{"compound": "Sc2AlSi2", "space_group": "#71", "method": "PBEsol", "unit cell volume (Z = 2) [Å³]": 171.7}
{"compound": "Rb3LaDy2Te6", "space_group": "#12", "method": "r2SCAN+rVV10", "unit cell volume [Å³]": 908.9, "number of atoms in the cell": 24, "volume per atom [Å³]": 37.87}
{"compound": "CaAl2Te2Se2", "space_group": "#30", "method": "MACE-MPA-0+D3(BJ) (machine-learned potential)", "cell volume (Z = 2) [Å³]": 389.2}
{"compound": "HgAl2S4", "space_group": "I-4", "method": "PET-OMAD-S (machine-learned potential)", "unit cell volume (14 atoms) [Å³]": 309.5}
{"compound": "Bi2GeSe4", "space_group": "#166", "method": "r2SCAN+D4", "cell volume V (hexagonal axes, 42 atoms) [Å³]": 1171, "volume per atom [Å³]": 27.89}
{"compound": "La3Ga", "space_group": "#221", "method": "PBE", "unit cell volume [Å³]": 121.5, "number of formula units Z": 1}
{"compound": "Ti2Fe", "space_group": "I4/mmm", "method": "r²SCAN", "cell volume V [Å³]": 86.58, "number of formula units Z": 2}
{"compound": "HfPtPdCu", "space_group": "#119", "method": "r²SCAN", "volume of the conventional unit cell (8 atoms) [Å³]": 122.9}